Simulation summary

[r2SCAN] Mg4Ru in I4/m, no. 87: colour CIELAB (L*) = 75, colour CIELAB (a*) = 2, colour CIELAB (b*) = -12, colour CIELAB (C*) = 12
[r2SCAN] Sn7Ge3Si4 in Cm, Al substituting for Sn (site 3 of 7), 1 in 21: lattice constant a = 7.359 Å, lattice constant b = 4.245 Å, lattice constant c = 24.90 Å, mean distance from the doped site to its 4 nearest neighbours = 2.577 Å, change in volume per atom = -1.192 %
[r²SCAN+rVV10] Cs2PCl6 in Fm-3m, no. 225: formation energy = -1.53 eV per atom
[r²SCAN+rVV10 shifted to the HSE06 gap] C4H8N2O5 in Pnma: refractive index at long wavelengths = 1.63, electronic permittivity = 2.64, refractive index at 589 nm = 1.65, birefringence at long wavelengths = 0.276, birefringence at 589 nm = 0.295, Abbe number = 44
[r2SCAN] Mn2InN in P63/mmc, no. 194 (remark: not the ground state): calculated band gap = 0.00 eV
[r²SCAN+rVV10] K2NpBr6 in P-31m, no. 162: magnetisation = 0.10 T
[r2SCAN] Sc2TlP in R-3m, no. 166: states at Fermi level with spin-orbit coupling = 0.56 per eV per atom
[r²SCAN+rVV10] Ba4AlAs4 in P42/nmc, no. 137: resistivity times mean free path along worst axis = 36.2 ×10⁻¹⁶ Ω m²
[r2SCAN] LaYCo4B4 in P4/mmm: mean interband ε2 from 800 to 2500 nm = 28
[r2SCAN] Ra2GdNbO6 in Fm-3m, no. 225: formation energy = -3.29 eV per atom
[r²SCAN+rVV10] rhombohedral InSe (0001)/rhombohedral LaAlO3 (0001): work of separation = 0.29 J/m², shortest distance across = 3.09 Å, interface dipole = 0.10 eV
[r²SCAN with HSE06 band edges] Ca2TiSnSi2O10 in P-1, O vacancy, site 2i at 0.27 0.39 0.6, in the growth that favours it most (remark: further charges may be stable): formation energy with Fermi level at valence band top (charge +2) = -4.69 eV, formation energy with Fermi level at valence band top (charge +1) = -0.73 eV, formation energy with Fermi level at valence band top (charge 0) = 2.51 eV
[HSE06+BSE] rhombohedral BN, at 3 GPa: binding energy of the lowest direct exciton = 0.758 eV, energy of the lowest bright exciton = 5.292 eV, refractive index at 589 nm with excitons = 2.246; vs measured: BN (hBN, P63/mmc) at ambient pressure: exciton binding energy = 149 meV (single crystal, optical absorption and cathodoluminescence); BN (phase not stated) at ambient pressure: refractive index = 2.117 (at 589 nm, 4-coordinate polymorph)
[r2SCAN] La2Ni4GaGe3 in P-4m2, no. 115: states at the Fermi level per eV per atom of its element (Ge 4p) = 0.48
[r²SCAN+rVV10] SiO2 (101) [P41212]/hexagonal WN (0001) (remark: this method missed its lab check): electronic permittivity of the film along the normal = 2.25
[HISS] TiWPtAl3 in Amm2, no. 38: lowest optical phonon at the zone centre (negative if imaginary) = 117.7 cm⁻¹